[PBEsol+DMFT at 600 K, paramagnetic] MgV₈O₂₀ (Pm): largest instantaneous local moment along one axis by DMFT = 1.68 μB, paramagnet's largest lasting local moment along one axis by DMFT = 1.01 μB
[r2SCAN+DMFT at 600 K with a fixed double counting, paramagnetic] CaMn₄Al₈ (I4/mmm), double counting: fixed, kelvin: 600: largest instantaneous local moment along one axis by DMFT = 2.44 μB